DFT results

Q: What does DFT-r2SCAN give for rhombohedral Cu8In3Sn (space group R3m, rhombohedral)?
A: The absorption of a small sphere in water (400 to 700 nm) is 12 μm²/μm³ and the absorption of a small sphere in water (700 to 1350 nm) is 2.1 μm²/μm³.

Q: What does EAM (force field) give for beta1-Cu3Al (space group Fm-3m, cubic) ([111] axis strained by +1.5%, remaining dimensions unchanged) (remark: without LO-TO splitting)?
A: The highest zone-center phonon frequency is 386 cm-1.

Task: estimate the r²SCAN+rVV10 with HSE06 band edges result for a tellurium-on-cadmium antisite (Te_Cd) in cubic HgCd7Te8 (space group F-43m, cubic) (24g site at (0.0, 0.25, 0.25)) (remark: further charges may be stable).
Answer: transition level above valence band (+2/+1) 0.19 eV, transition level below conduction band (+2/+1) 1.09 eV, transition level above valence band (+1/0) 0.43 eV and transition level below conduction band (+1/0) 0.85 eV

Q: What does DFT-r2SCAN give for tetragonal Gd2O2Te (space group I4/mmm, tetragonal)?
A: The formation energy is -3.19 eV/atom.

Task: estimate the DFT-r2SCAN result for cubic TmNi4Cd (space group F-43m, cubic).
Answer: shear modulus 71.1 GPa, Young's modulus 185 GPa, Poisson ratio 0.30, density 10.4 g/cm³, hydrostatic bulk modulus 152 GPa and universal anisotropy index 0.10

Task: estimate the r²SCAN+rVV10 result for the (0001) surface of NaZnSnPS (space group R3m) (remark: may be polar).
Answer: surface energy 0.63 J/m2

Q: What does DFT-r2SCAN give for monoclinic SnRuSe (space group P21/c, monoclinic)?
A: The mean Bader basin volume (Sn) is 21.5 Å³, the mean Bader basin volume (Ru) is 17.8 Å³ and the mean Bader basin volume (Se) is 21.6 Å³.

Task: estimate the DFT-r2SCAN result for tetragonal Ag2MgTiS4 (space group I-4, tetragonal) (T/K = 300).
Answer: median free path (heat carriers) 12 nm, median speed (heat carriers) 1.5 km/s and median lifetime (heat carriers) 6.7 ps

Task: estimate the r²SCAN shifted to the HSE06 gap result for orthorhombic CaBiAlO4 (space group Cmcm, orthorhombic).
Answer: onset of direct absorption at 1 per μm 3.58 eV, computed onset above band gap 0.69 eV, onset of direct absorption at 10 per μm 3.63 eV, direct absorption at 589 nm 0.00 per μm and efficiency of an ideal solar cell 0.5 μm thick by direct absorption 0.8 %

Task: estimate the HSE06 with spin–orbit coupling result for orthorhombic Bi4Se3S3 (space group Pmc21, orthorhombic).
Answer: undoped Seebeck coefficient with scattering by density of states (600 K) -518 μV/K and undoped Seebeck coefficient with scattering by density of states (900 K) -452 μV/K

Q: What does DFT-r2SCAN give for tetragonal TiTa2Si2 (space group P4/mbm, tetragonal)?
A: The interband ε2 (3 eV) is 15 and the interband ε2 (5 eV) is 12.

Task: estimate the DFT-r2SCAN result for orthorhombic Ta7Mo (space group Cmmm, orthorhombic).
Answer: states at the Fermi level per eV per atom of its element (Ta 5d) 0.96 and states at the Fermi level per eV per atom of its element (Mo 4d) 0.76